barium diselenide (C2/c, No. 15)
functional: DFT (r2SCAN)
dimensionless Fröhlich hole–LO-phonon coupling strength: 2.8
Fröhlich α for electrons: 1.2